Calculated properties

AgGaTeSe [I212121]
functional: r2SCAN+rVV10
unit cell volume (Z = 4): 436.2 Å³

Al4Sb3Bi [Pmm2]
functional: GGA-PBEsol
unit cell volume (Z = 1): 239.7 Å³

W2Mn [P4/nmm, tetragonal]
functional: r²SCAN
conventional cell volume: 90.18 Å³
number of formula units Z: 2
volume per atom: 15.03 Å³

Cu2BiSbS4 [Pmn21, orthorhombic]
functional: GGA-PBEsol
unit cell volume (16 atoms): 329.0 Å³

Sr2SnNbO6 [P4/mmm, tetragonal]
functional: r²SCAN
unit cell volume (Z = 1): 133.7 Å³

A15 Cr3Ru [Pm-3n, cubic]
functional: r²SCAN
conventional cell volume (Z = 2): 96.43 Å³

double perovskite Sr2CoTeO6
functional: r2SCAN+U
unit cell volume: 252.6 Å³
number of atoms in the cell: 20

Nb2PdS6 [C2/m, monoclinic]
functional: r2SCAN+rVV10
unit cell volume: 350.3 Å³
number of atoms in the cell: 18

Ba2SrNbO5(OH) [P21]
functional: r²SCAN
volume of the unit cell (22 atoms): 336.2 Å³
volume per atom: 15.28 Å³

TiFe3Co8Al4 [P4/mmm]
functional: r²SCAN
conventional cell volume (16 atoms): 185.0 Å³

UIrSi3 [I4mm, tetragonal]
functional: GGA-PBEsol
volume of the unit cell (Z = 2): 164.8 Å³
volume per atom: 16.48 Å³

Cu3AsCl3 [Pm, monoclinic]
functional: PET-OMAD-S (machine-learned potential)
volume of the unit cell: 144.7 Å³
number of formula units Z: 1
volume per atom: 20.67 Å³